## Pb2Sb2S5 [Pnma]
r²SCAN+rVV10 results
unit-cell volume: 903.2 Å³
number of atoms in the cell: 36
volume per atom: 25.09 Å³

## Mn3HgS3Te [Pmm2]
DFT (PBEsol) results
remark: not the ground state
unit-cell volume (Z = 1): 189.8 Å³

## dicobalt boride [P63/mmc]
MACE-MPA-0 (machine-learned potential) results
unit-cell volume (6 atoms): 54.39 Å³

## Pb2ZrTiO6 [I4mm]
r2SCAN meta-GGA results
unit-cell volume (20 atoms): 271.2 Å³

## bismuth orthosilicate [I-43d]
r2SCAN meta-GGA results
unit-cell volume (76 atoms): 1096 Å³
volume per atom: 14.42 Å³

## TmAgF4 [P21/m]
r2SCAN meta-GGA results
unit-cell volume (12 atoms): 150.7 Å³

## CsSmGeSe4 [P212121]
HSEsol results
unit-cell volume: 866.0 Å³
number of formula units Z: 4

## calcium hexafluorosilicate [Fm-3m]
DFT (PBEsol) results
unit-cell volume (32 atoms): 488.4 Å³

## KScNb2O6 [P4/mmm]
r2SCAN meta-GGA results
unit-cell volume: 125.8 Å³
number of formula units Z: 1
volume per atom: 12.58 Å³

## Pb2ZnNSb [P21/m]
SevenNet-0 (machine-learned potential) results
unit-cell volume (Z = 2): 263.2 Å³
volume per atom: 26.32 Å³

## LiSe [P63/mmc]
DFT-LDA results
unit-cell volume (8 atoms): 144.3 Å³

## Al2Se5 [I4/m]
DFT (PBEsol) results
unit-cell volume: 331.0 Å³
number of atoms in the cell: 14
volume per atom: 23.64 Å³

## cubic antiperovskite Sr3SnO
r2SCAN meta-GGA results
unit-cell volume (5 atoms): 136.3 Å³

## Tl3SbS4 [I-43m]
r²SCAN+rVV10 results
unit-cell volume: 450.7 Å³
number of atoms in the cell: 16
volume per atom: 28.17 Å³

## palladium
DFT (PBE) results
unit-cell volume (4 atoms): 61.44 Å³

## rock-salt ytterbium telluride
PET-OMat-S (machine-learned potential) results
unit-cell volume (Z = 4): 221.8 Å³

## LiHgBr3 [C2/m]
HSE06+D3(BJ) results
unit-cell volume: 556.2 Å³
number of atoms in the cell: 20

## Ba2MoWO8 [I-4]
LDA+U results
unit-cell volume (24 atoms): 377.8 Å³

## Cd8Zn3HgS2Se10 [P1]
r2SCAN meta-GGA results
unit-cell volume (Z = 1): 640.8 Å³
volume per atom: 26.70 Å³

## BaAg2Pa2O7 [Immm]
r2SCAN meta-GGA results
unit-cell volume (Z = 2): 400.8 Å³

## cubic germanium selenide
rSCAN results
unit-cell volume (Z = 4): 177.0 Å³

## HfNb2N3 [I4/mmm]
PET-MAD-S 1.6 (machine-learned potential) results
unit-cell volume (12 atoms): 134.3 Å³

## Pb2Sn2Se3Te [Cm]
HSE06 hybrid DFT results
unit-cell volume: 477.7 Å³
number of atoms in the cell: 16

## tantalum pentoxide [Pmmn]
WC results
unit-cell volume (14 atoms): 192.9 Å³

## ordered GaTe0.5Se0.5 [Pnma]
PET-OMat-S+D3(BJ) (machine-learned potential) results
unit-cell volume: 440.4 Å³
number of atoms in the cell: 16

## MgHg2ZnSe4 [I-42m]
r²SCAN+rVV10 results
unit-cell volume: 423.4 Å³
number of formula units Z: 2

## Mg3RhAg2 [P4/mmm]
PET-MAD-S 1.6 (machine-learned potential) results
unit-cell volume (Z = 1): 100.3 Å³

## Rb2SrThO4 [P2/m]
r2SCAN meta-GGA results
unit-cell volume: 156.2 Å³
number of atoms in the cell: 8

## Ga2PN [Pmc21]
DFT (PBEsol) results
unit-cell volume: 122.5 Å³
number of atoms in the cell: 8
volume per atom: 15.31 Å³

## WPt2 [Immm]
r2SCAN meta-GGA results
unit-cell volume (Z = 2): 91.02 Å³

## beta-CsCoO2
r²SCAN+rVV10 results
unit-cell volume (Z = 8): 588.8 Å³

## ordered ZnSe0.5S0.5 [P-4m2]
HSE06 hybrid DFT results
unit-cell volume: 86.04 Å³
number of atoms in the cell: 4
volume per atom: 21.51 Å³